| compound | symmetry | case | theory | remark | formation energy [eV per atom] | lab value |
|---|---|---|---|---|---|---|
| Rb3Br2Cl | Immm, no. 71 | - | r2SCAN+rVV10 | - | -2.1 | - |
| Cr2FePd9 | P4/mmm, no. 123 | - | r²SCAN | - | -0.2 | - |
| Ag2AlInO4 | P2/m, no. 10 | - | PBEsol | - | -1.5 | - |
| YZn2AlGa | Pma2, no. 28 | - | PET-OMat-S (machine-learned potential) | - | -0.4 | - |
| Ba2Fe(BO3)2 | P-1, no. 2 | - | r2SCAN+U | - | -2.8 | - |
| Ta2PtTe7 | C2/m, no. 12 | - | r2SCAN+rVV10 | - | -0.4 | - |
| Cu3Ag3Sn2 | Pmm2 | 1 + 1 superlattice | BEEF-vdW | doubtful: it includes the strain energy of another functional's geometry | 0.1 | - |
| YZnIn | P-6m2 | - | PBEsol | - | -0.5 | - |
| Ni2Si | Pmmn, no. 59 | - | LDA | doubtful: it includes the strain energy of another functional's geometry | -0.5 | Ni2Si (δ, orthorhombic, Pnma): formation enthalpy = -33.6 kcal/mol |
| HfPt2Zn2 | Fddd, no. 70 | - | r²SCAN | - | -0.8 | - |
| Rb2TiF8 | C2/m, no. 12 | - | r²SCAN | - | -2.9 | - |
| CsBiS2 | R3m, no. 160 | - | PET-OMat-S+D3(BJ) (machine-learned potential) | - | -0.9 | - |
| C10H10N2O2 | P21/c, no. 14 | - | r2SCAN+rVV10 | - | -0.2 | - |
| Cs2KRbTe6 | Cm, no. 8 | - | LDA | doubtful: it includes the strain energy of another functional's geometry | -0.7 | - |
| TaFe2Al | P4/mmm | - | r²SCAN | - | -0.2 | - |
| CaGa2O4 | P21/m, no. 11 | - | PBEsol | - | -2.3 | - |
| Hf2TiN4 | Pnma, no. 62 | - | r²SCAN | - | -1.8 | - |
| Mn3B | Pnma | - | r²SCAN | - | -0.1 | - |
| LiAg2Cl3 | Cmcm | - | MACE-MPA-0+D3(BJ) (machine-learned potential) | - | -1.0 | - |
| CsPuO4 | P21/c, no. 14 | - | r2SCAN+U | - | -2.4 | - |
| Gd5Si3 | P63/mcm, no. 193 | - | rVV10 | - | -0.6 | - |
| CeHCl5 | C2/c | - | r2SCAN+rVV10 | - | -1.7 | - |
| Mn2Fe3 | C2/m, no. 12 | - | PBEsol | - | 0.1 | - |
| Mg6Al2N | Fm-3m, no. 225 | - | PBEsol | - | -0.2 | - |
| Ag2Rh5 | I4/mmm, no. 139 | - | PBEsol | - | 0.1 | - |
| BaY2CrN4 | Cmcm | - | r²SCAN | - | -1.4 | - |
| ZrIrSn | P-62c, no. 190 | - | RPBE | - | -0.7 | - |
| Pb3S2BrCl | Cm, no. 8 | - | LDA | doubtful: it includes the strain energy of another functional's geometry | -0.8 | - |
| AgOs2F12 | P-1, no. 2 | - | r2SCAN+rVV10 | - | -1.9 | - |
| half-Heusler ZrIrSb | - | - | HSEsol | - | -1.2 | - |
| BiCuOTe | P4/nmm, no. 129 | - | r2SCAN+rVV10 | - | -0.6 | - |
| Sc4AsTe4 | I4/m, no. 87 | - | MACE-MPA-0 (machine-learned potential) | - | -1.2 | - |